MACE-MPA-0+D3(BJ) (machine-learned potential) run on trigonal Ga2TeSe [P3m1] finished: unit cell volume = 429.9 Å³, number of formula units Z = 4
PBEsol run on orthorhombic Ga2Pt4ScMg [Amm2] finished: unit cell volume (Z = 2) = 255.6 Å³, volume per atom = 15.97 Å³